DFT results

We ran r2SCAN on the (01-15) surface of PbZnIn2O6 (R3) (remark: may be polar) and found that its surface energy γ is 1.20 J/m2.